DFT results

Within r²SCAN with HSE06 band edges, largely disordered Pb3Ni on a HfSiO4 substrate, interfacial oxygen 7 nm⁻² (remark: a learned potential made the glass; doubtful) is found to have an EF − Ev at the interface of 4.229 eV.

Within r²SCAN+U, Mg2Ni2Ta2O9 [P-3c1, no. 165] (at 300 K) is found to have a third-order force as a percentage of the second-order force for classical thermal displacements of 16, a percentage contribution of four-phonon processes to the scattering of heat-carrying phonons of 5 and a percentage of lattice thermal conductivity from wave-like tunnelling of 5.

Within DFT-r2SCAN, Sr2AgGa3Sn4 [P-4m2, no. 115] is found to have an average volume per atom of 26.1 Å3/atom.

In the lab, unstrained Ga2O3 (C2/m) shows a band gap of 4.9 eV (direct). Within DFT-HSE06, β-Ga2O3 [C2/m] (+3% biaxial strain in the (010) plane) is found to have a theoretical band gap of 3.75 eV.